First-principles data

DFT-r2SCAN gives Cu$_6$PdSr$_2$Si (R$\bar{3}$m) a width of hyperbolic range of 0.00 eV and a mean interband ε2 from 800 to 2500 nm of 31. r2SCAN+rVV10 predicts that PaHg$_2$Cl$_5$ (I4/mmm) has a width of hyperbolic range of 2.36 eV and a mean interband ε2 from 800 to 2500 nm of 0.24. r2SCAN+rVV10 gives Bi$_4$AuPd$_3$Ba$_2$ (P$\bar{4}$m2) a width of hyperbolic range of 0.00 eV and a mean interband ε2 from 800 to 2500 nm of 32. DFT-r2SCAN gives Pt$_5$La$_2$Ge (Cm) a width of hyperbolic range of 0.00 eV and a mean interband ε2 from 800 to 2500 nm of 35. DFT-r2SCAN gives Ag$_2$PdMg$_6$ (P$\bar{3}$m1) a width of hyperbolic range of 0.00 eV and a mean interband ε2 from 800 to 2500 nm of 19. DFT-r2SCAN gives Ga$_2$ZnAg (Pmna) a width of hyperbolic range of 0.00 eV and a mean interband ε2 from 800 to 2500 nm of 51. r2SCAN+rVV10 gives La4AuSe2S (P2/m) a width of hyperbolic range of 0.00 eV and a mean interband ε2 from 800 to 2500 nm of 25. DFT-r2SCAN gives AuLaGe$_3$ (Cmcm) a width of hyperbolic range of 0.07 eV and a mean interband ε2 from 800 to 2500 nm of 34. DFT-r2SCAN gives Ni$_7$Mn$_3$Ge$_2$ (I4/mmm) a width of hyperbolic range of 0.00 eV and a mean interband ε2 from 800 to 2500 nm of 41. DFT-r2SCAN predicts that Ag3In2Ga2 (C2/m) has a width of hyperbolic range of 0.00 eV and a mean interband ε2 from 800 to 2500 nm of 50. DFT-r2SCAN predicts that Zn$_6$RuMg$_5$ (Cmmm) has a width of hyperbolic range of 0.00 eV and a mean interband ε2 from 800 to 2500 nm of 46. DFT-r2SCAN gives Al$_4$AuPdCa$_2$ (Amm2) a width of hyperbolic range of 0.00 eV and a mean interband ε2 from 800 to 2500 nm of 27.